Formula, Space group, Method, Result
Sc2Ti3Zn2, R3m, r2SCAN meta-GGA, magnetisation μ0M 0.016 T; spin polarisation P(EF) 1 %
Li3ScU2Se6, C2/m, r2SCAN meta-GGA, magnetisation μ0M 0.25 T; spin polarisation P(EF) 100 %
Rb3CeY2O6, C2/m, r2SCAN+U, magnetisation μ0M 0.055 T
Sr2CoReO6, R-3, r2SCAN+U, magnetisation μ0M 0.19 T; spin polarisation P(EF) -100 %
UAs2, Pnma, r2SCAN meta-GGA, magnetisation μ0M 0.36 T; spin polarisation P(EF) 68 %
Mn3Pd5, Cmmm, r2SCAN meta-GGA, magnetisation μ0M 0.42 T; spin polarisation P(EF) -4 %
PuFeAl, C2/m, r2SCAN meta-GGA, magnetisation μ0M 0.73 T; spin polarisation P(EF) 57 %
Co5MnSe8, F-43m, r2SCAN meta-GGA, magnetisation μ0M 0.091 T
InPuF6, Fm-3m, r2SCAN meta-GGA, magnetisation μ0M 0.35 T
BaIrZnIn2, P4/mmm, r2SCAN meta-GGA, magnetisation μ0M 0.027 T; spin polarisation P(EF) -8 %
Sc4ZrCo, P4/mmm, r2SCAN meta-GGA, magnetisation μ0M 0.093 T; spin polarisation P(EF) 28 %
Zr3Fe8Si, R3m, r2SCAN meta-GGA, magnetisation μ0M 1.08 T; spin polarisation P(EF) -12 %